1. CoPS (space group No. 61): r2SCAN meta-GGA Co phonon band center 277 cm⁻¹, P phonon band center 360 cm⁻¹, S phonon band center 337 cm⁻¹
2. BaPd3Si5 (space group Amm2): r2SCAN meta-GGA ΔHf -0.34 eV per atom
3. Ti2Cr2GaC3 (space group No. 194): r2SCAN meta-GGA B0 183 GPa
4. HfNb4Ir5 (space group P4/mmm): r2SCAN meta-GGA color coordinate L* 79, CIELAB a* -2, b* -4, metric chroma C*ab 4
5. SrInSn (space group P63mc): HSE06 hybrid DFT volume per atom 30.3 Å³ per atom
6. AuPO4 (space group C2/c), electrons: r2SCAN+SOC (remark: The electrons are so heavy that they may hop rather than move in bands, which the calculation assumes) thermopower at 300 K for a doping level of 1e+18 cm⁻³ -721 uV/K, thermopower at 300 K for a doping level of 1e+19 cm⁻³ -523 uV/K, thermopower at 300 K for a doping level of 1e+20 cm⁻³ -326 uV/K, thermopower at 300 K for a doping level of 1e+21 cm⁻³ -143 uV/K
7. Y3Au3Sb4 (space group No. 220): HSE06 hybrid DFT theoretical minimum vertical gap between the valence and conduction bands 1.13 eV
8. K2CuZnF6 (space group No. 123): HSE06 hybrid DFT theoretical minimum vertical gap between the valence and conduction bands 3.24 eV
9. Tb4IrIn (space group F-43m): r2SCAN meta-GGA indium electric field gradient (Vzz) 10.8 ×10²¹ V/m², indium electric field gradient (EFG) asymmetry parameter 0.00, magnitude of the In quadrupole coupling constant 202 MHz, highest pure quadrupole resonance frequency of indium 33.6 MHz
10. LaRuGa4 (space group No. 63), Mössbauer hyperfine parameters of 99Ru: r2SCAN meta-GGA Ru isomer shift relative to Ru metal -0.33 mm/s, eQV_zz(Ru) -0.37 mm/s, ruthenium electric field gradient (Vzz) -4.83 ×10²¹ V/m², ruthenium electric field gradient (EFG) asymmetry parameter 0.48
11. HfZrO4 (space group P21/c), at 600 K: r2SCAN meta-GGA force from third-order IFCs as % of that from second-order IFCs at classical thermal displacements 20, percentage contribution of four-phonon processes to the scattering of heat-carrying phonons 11, coherence contribution to lattice thermal conductivity in percent 9
12. Sc2(SeO3)3·3H2O (space group No. 161): r2SCAN meta-GGA clamped-ion dielectric permittivity ε(∞) 2.98, ionic part of the relative permittivity 4.40, n 1.73, birefringence Δn 0.045, optical reflectivity at photon energies below Eg 0.071, electronic part of the polarisability (αel) 26.7 Å³ per formula unit
13. Ba3AgFe2O9 (space group No. 164): r2SCAN+U total magnetic moment per atom 0.00 Bohr magnetons per atom
14. Li2PbZnO4 (space group No. 10): r2SCAN shifted to the HSE06 gap theoretical E_onset − Eg 0.79 eV, direct absorption onset at α = 10 μm⁻¹ 3.97 eV, optical absorption coefficient for vertical transitions at a wavelength of 589 nm 0.00 per μm, ideal solar cell efficiency for a 0.5 μm thick absorber with direct absorption only 1.9 %
15. NiFeCl6 (space group No. 12): HSE06 hybrid DFT magnitude of the largest Fe magnetic moment within atomic spheres 4.08 μB, magnitude of the largest Ni magnetic moment within atomic spheres 1.66 μB, magnitude of the largest Cl magnetic moment within atomic spheres 0.36 μB
16. Sr2HgAs2 (space group No. 36): DFT (PBEsol) B0 43 GPa
17. CsDyZnTe3 (space group Cmcm): r2SCAN0 (remark: 4f levels left out) theoretical minimum vertical gap between the valence and conduction bands 3.04 eV [experimental value: band gap 2.12 eV (orthorhombic, approximate)]
18. Rb2SnI6 (space group Fm-3m), electrons: HSE06+SOC thermopower at 600 K for a doping level of 1e+18 cm⁻³ -402 uV/K, thermopower at 600 K for a doping level of 1e+19 cm⁻³ -223 uV/K, thermopower at 600 K for a doping level of 1e+20 cm⁻³ -79 uV/K
19. Rb2Pt3US6 (space group No. 69): r2SCAN meta-GGA shear modulus 12.3 GPa, elastic modulus 32.4 GPa, Poisson coefficient 0.31, density 6.46 g/cc, hydrostatic bulk modulus 23.6 GPa, Ranganathan–Ostoja-Starzewski anisotropy index 1.2
20. Pb2CuPuS5 (space group Cmc21): r2SCAN meta-GGA electronic DOS at the Fermi energy 0.40 per eV per atom
21. BaLa2O4 (space group Pnma), O vacancy, site 4c at 0.49 0.25 0.28: r2SCAN with HSE06 band edges (remark: further charges may be stable) transition level ε(2+/+) measured from the VBM 3.09 eV, transition level ε(2+/+) measured down from the CBM 1.45 eV, transition level ε(+/0) measured from the VBM 4.31 eV, donor ionization energy (+/0) 0.23 eV
22. K2PbHfSe4 (space group No. 10): PET-OMat-S (machine-learned potential) shear modulus (VRH average) 21.14 GPa, Young's modulus E in the Hill approximation 52.51 GPa, Poisson's ratio (Voigt–Reuss–Hill average) 0.242, longitudinal sound velocity vl (polycrystalline) 3.369 km s⁻¹, speed of sound (shear waves, polycrystal) 1.965 km s⁻¹, Debye temperature from elastic constants 209.8 K
23. SrSb2O6(10-11) [P-31m]/BN(110) [F-43m] interface: r2SCAN+rVV10 with HSE06 band edges barrier height for holes going from SrSb2O6 to BN -2.26 eV, barrier height for electrons going from BN to SrSb2O6 -3.20 eV
24. Y2AgGa3 (space group P63/mmc): r2SCAN meta-GGA ΔHf -0.66 eV per atom
25. Ba2Pt4InGe3 (space group P-4m2): r2SCAN meta-GGA R(450 nm) 46 %, R(550 nm) 61 %, R(633 nm) 58 %, R(650 nm) 57 %
26. C_Si at the B-type CoSi2/Si(111) interface, 0.65×10¹⁴ per cm²: r2SCAN meta-GGA (remark: another sort of site lies lower; a nearly equal site gives another shift; an idealized interface; this method failed its lab check) change in n-type Schottky barrier height (doped − undoped) -0.01 eV
27. Fe–Co–B glass (72 at.% Fe, 8 at.% Co and 20 at.% B): r2SCAN meta-GGA (remark: a learned potential made the glass) isochoric specific heat capacity from harmonic phonons at 500 K 0.499 J g⁻¹ K⁻¹, isochoric specific heat capacity from harmonic phonons at 600 K 0.508 J g⁻¹ K⁻¹
28. Ca2AgSb (space group No. 225): r2SCAN+rVV10 position of the reflectivity dip 550 nm, dip reflectance 36 %
29. Ga5O7(OH) (space group No. 186): r2SCAN meta-GGA one-dimensional rms displacement of Ga atoms at 298 K 0.062 Å, one-dimensional rms displacement of O atoms at 298 K 0.070 Å, one-dimensional rms displacement of H atoms at 298 K 0.167 Å
30. TaCrGe (space group No. 62): r2SCAN meta-GGA theoretical band gap 0.00 eV
31. YSc2AlN4 (space group No. 12), -1% biaxial strain in the (010) plane: r2SCAN meta-GGA first-shell Sc bond distance (max.) 2.360 Å, strain along the (010) plane normal 0.505 %
32. MnNi4Al (space group No. 12): r2SCAN meta-GGA Mn 3d projected DOS at the Fermi level (states/eV per Mn atom) 0.29, Ni 3d projected DOS at the Fermi level (states/eV per Ni atom) 0.63, Al 3p projected DOS at the Fermi level (states/eV per Al atom) 0.17